Calculated properties

Compound	Space group	Method	Result
Li6O2Te	Fd-3m	DFT-r2SCAN	unit cell volume (Z = 8) 943.9 Å³; volume per atom 13.11 Å³
MnBiO3	Cc	r2SCAN+U	unit cell volume 248.4 Å³; number of atoms in the cell 20
AuLa4C	C2/c	DFT-r2SCAN	unit cell volume (Z = 4) 705.8 Å³; volume per atom 29.41 Å³
Nb3WO8	P2/m	PET-MAD-S 1.6 (machine-learned potential)	unit cell volume 138.9 Å³; number of atoms in the cell 12
ordered AgAl0.75Ga0.25Te2	Cm	SevenNet-l3i5 (machine-learned potential)	unit cell volume 1018 Å³; number of atoms in the cell 32
Zr3HfCN3	P4/mmm	MS-PBEl	unit cell volume 97.37 Å³; number of formula units Z 1; volume per atom 12.17 Å³
CuAu-ordered InGaP2	P-4m2	PET-OMat-S (machine-learned potential)	unit cell volume 94.24 Å³; number of formula units Z 1; volume per atom 23.56 Å³
Ca2PF	Pmmn	SevenNet-l3i5 (machine-learned potential)	unit cell volume (Z = 2) 176.3 Å³
In3AlP2As2	P1	DFT-r2SCAN	unit cell volume 409.0 Å³; number of formula units Z 2
VMn2Sn	P4/mmm	SevenNet-0 (machine-learned potential)	unit cell volume (4 atoms) 57.18 Å³; volume per atom 14.30 Å³
ScBAs2	P3m1	DFT-PBEsol	unit cell volume (4 atoms) 71.40 Å³
Hg6SSe5	P3m1	Stillinger-Weber (force field)	unit cell volume 331.2 Å³; number of formula units Z 1